optB88-vdW run on NbWSSe3 (#31), sheet, 3 monolayers finished: density of states within about 0.2 eV of the Fermi level = 0.461 states/eV per atom